amorphous Hf56Ta27Al17 oxide was studied in r2SCAN+rVV10 (remark: a learned potential made the glass), where its mass per unit volume equals 8.24 g cm⁻³.

Within DFT (r2SCAN), InWO4 (space group P2/c) is found to have a theoretical density of 8.33 g cm⁻³, a formation energy with respect to competing phases of 73 meV per atom, a cohesive energy (E_coh) of 5.63 eV atom⁻¹ and a density of states at the Fermi energy of 0.26 per eV per atom.

Within DFT (r2SCAN), monoclinic Bi₇Al₈Mo(BO₃)₁₆ (space group C2, No. 5) is found to have a theoretical density of 4.18 g cm⁻³, a formation energy with respect to competing phases of 66 meV per atom and a cohesive energy (E_coh) of 6.02 eV atom⁻¹.

Within r2SCAN+U, monoclinic BaPbCr₂O₅ (space group P2₁, No. 4) is found to have a theoretical density of 6.38 g cm⁻³ and a formation energy with respect to competing phases of 95 meV per atom.

melt-quenched amorphous Zr-La-Ta-O (cation ratio Zr:La:Ta = 60:21:19) was studied in r2SCAN+rVV10 (remark: a learned potential made the glass), where its density (d) equals 6.197 g cm⁻³, its Young's modulus equals 116.307 GPa, its mean coordination of the cations equals 6.522, its mean bond distance equals 2.200 angstrom and its formation energy E_f equals -3.571 eV atom⁻¹.

tetragonal MnTe (space group P4/nmm, No. 129) was studied in r2SCAN+rVV10, where its theoretical density equals 5.27 g cm⁻³, its formation energy with respect to competing phases equals -135 meV per atom and its cohesive energy (E_coh) equals 3.55 eV atom⁻¹. As measured, MnTe (P63/mmc) has a cohesive energy of 585 kJ/mol (heats of formation). As measured, MnTe (hexagonal, P63/mmc) has a density of 6 g/cm³ (298 K).

Within r2SCAN+rVV10, melt-quenched amorphous Al-Sr-Hf-O (cation ratio Al:Sr:Hf = 45:33:22) (remark: a learned potential made the glass) is found to have a density (d) of 5.008 g cm⁻³, a Young's modulus of 95.280 GPa, a mean coordination of the cations of 5.432, a mean bond distance of 2.199 angstrom and a formation energy E_f of -3.385 eV atom⁻¹.

CaC2-type BaO₂ was studied in DFT (r2SCAN), where its theoretical density equals 5.65 g cm⁻³ and its cohesive energy (E_coh) equals 4.66 eV atom⁻¹. In experiments on BaO2 (I4/mmm), the density is 5.43 g/cm³ (tetragonal).

amorphous Fe66Co20Y14 was studied in DFT (r2SCAN) (remark: a learned potential made the glass), where its mass per unit volume equals 7.05 g cm⁻³.

Within r2SCAN+rVV10, monoclinic Na₂TiTe₃ (space group C2/m, No. 12) is found to have a theoretical density of 4.73 g cm⁻³, a formation energy with respect to competing phases of 3 meV per atom and a cohesive energy (E_coh) of 3.40 eV atom⁻¹.

Within DFT (r2SCAN), Ti4N3 (space group R-3m) is found to have a theoretical density of 5.19 g cm⁻³, a formation energy with respect to competing phases of 21 meV per atom, a cohesive energy (E_coh) of 6.48 eV atom⁻¹ and a density of states at the Fermi energy of 0.50 per eV per atom.

La2Zn3Sn (space group Fmmm) was studied in DFT (r2SCAN), where its theoretical density equals 6.65 g cm⁻³.

NaCa2PO (space group P4/mmm) was studied in hybrid DFT (HSE06), where its theoretical density equals 2.642 g cm⁻³, its average nearest-neighbor distance equals 2.443 angstrom, its lattice parameter a equals 4.639 angstrom, its unit-cell edge length c equals 4.384 angstrom and its avg. NN distance at the P site (12 neighbors) equals 3.221 angstrom.

amorphous iron-boron-phosphorus (65 at.% Fe, 16 at.% B and 19 at.% P) was studied in DFT (r2SCAN) (remark: a learned potential made the glass), where its mass per unit volume equals 6.76 g cm⁻³.

Within r2SCAN+rVV10, monoclinic MoNi₃As₃ (space group Cm, No. 8) is found to have a theoretical density of 8.50 g cm⁻³, a formation energy with respect to competing phases of 56 meV per atom, a cohesive energy (E_coh) of 4.54 eV atom⁻¹ and a density of states at the Fermi energy of 0.51 per eV per atom.

Within DFT (r2SCAN), tetragonal Ti₃W₅Co₂ (space group P4/mmm, No. 123) is found to have a theoretical density of 13.06 g cm⁻³, a formation energy with respect to competing phases of 51 meV per atom, a cohesive energy (E_coh) of 6.49 eV atom⁻¹ and a density of states at the Fermi energy of 0.48 per eV per atom.

Within DFT (r2SCAN), La6CoIrIn2 (space group I4/mmm) is found to have a theoretical density of 6.76 g cm⁻³.

hexagonal RbMnCl3 (space group P63/mmc) was studied in r2SCAN+U+rVV10, where its theoretical density equals 3.16 g cm⁻³. Experiment gives it a density of 3.107 g/cm³ (hexagonal, hexagonal BaTiO3 type, X-ray density).

Within DFT (r2SCAN), monoclinic NaIn₄Ru₃O₁₄ (space group C2, No. 5) is found to have a theoretical density of 6.39 g cm⁻³, a formation energy with respect to competing phases of 15 meV per atom and a cohesive energy (E_coh) of 4.63 eV atom⁻¹.

tetragonal MgSb₂O₆ (space group P4₂/mnm, No. 136) was studied in DFT (r2SCAN), where its theoretical density equals 5.99 g cm⁻³, its formation energy with respect to competing phases equals -139 meV per atom and its cohesive energy (E_coh) equals 4.60 eV atom⁻¹. In experiments on it, the density is 5.99 g/cm³ (byströmite, calculated from X-ray cell).

SrCaSn (space group Pnma) was studied in DFT (r2SCAN), where its theoretical density equals 3.90 g cm⁻³, its formation energy with respect to competing phases equals -36 meV per atom and its cohesive energy (E_coh) equals 3.19 eV atom⁻¹.

Within DFT (r2SCAN), Sc3Os3Ge2B (space group P-62m) is found to have a theoretical density of 10.74 g cm⁻³, a formation energy with respect to competing phases of -43 meV per atom, a cohesive energy (E_coh) of 6.33 eV atom⁻¹ and a density of states at the Fermi energy of 0.27 per eV per atom.

tetragonal TaMoN (space group P4/nmm, No. 129) was studied in DFT-PBEsol, where its theoretical density equals 13.27 g cm⁻³, its formation energy with respect to competing phases equals 1 meV per atom and its density of states at the Fermi energy equals 0.24 per eV per atom.

Within DFT (r2SCAN), tetragonal Ti₃Mn₂Cu (space group P4/mmm, No. 123) is found to have a theoretical density of 6.08 g cm⁻³.

tetragonal SrPtCuGe₂ (space group I4̄m2, No. 119) was studied in DFT (r2SCAN), where its theoretical density equals 8.47 g cm⁻³.

Within DFT-PBEsol, hexagonal Ta₄Ni₃ (space group P6/mmm, No. 191) is found to have a theoretical density of 14.88 g cm⁻³, a formation energy with respect to competing phases of 54 meV per atom and a density of states at the Fermi energy of 0.93 per eV per atom.

melt-quenched amorphous Ti-Hf-Mg-O (cation ratio Ti:Hf:Mg = 63:27:10) was studied in r2SCAN+rVV10 (remark: a learned potential made the glass), where its density (d) equals 5.578 g cm⁻³, its Young's modulus equals 128.390 GPa, its mean coordination of the cations equals 5.837, its mean bond distance equals 2.003 angstrom and its formation energy E_f equals -3.398 eV atom⁻¹.

rhombohedral Y₃Fe₆CoNi₂ (space group R3̄m, No. 166) was studied in DFT (r2SCAN), where its theoretical density equals 6.99 g cm⁻³.

Within DFT (r2SCAN), monoclinic Mg₂BN₂Br (space group C2/c, No. 15) is found to have a theoretical density of 3.01 g cm⁻³, a formation energy with respect to competing phases of 0 meV per atom and a cohesive energy (E_coh) of 4.69 eV atom⁻¹. Measurements on Mg2BN2Br (monoclinic) find a density of 3.004 g/cm³ (powder, X-ray density).

rhombohedral MnSnF₆ (space group R3̄, No. 148) was studied in DFT (r2SCAN), where its theoretical density equals 4.14 g cm⁻³, its formation energy with respect to competing phases equals -89 meV per atom and its cohesive energy (E_coh) equals 4.29 eV atom⁻¹. Measurements on MnSnF6 (R-3) find a density of 3.99 g/cm³ (LiSbF6 type, from X-ray cell).

tetragonal LaNi₂GeSb (space group P4/nmm, No. 129) was studied in DFT (r2SCAN), where its theoretical density equals 8.06 g cm⁻³ and its bulk modulus B equals 113 GPa.

Within DFT (r2SCAN), BaSi2-type SrGe₂ is found to have a theoretical density of 4.76 g cm⁻³, a formation energy with respect to competing phases of 16 meV per atom and a cohesive energy (E_coh) of 3.74 eV atom⁻¹.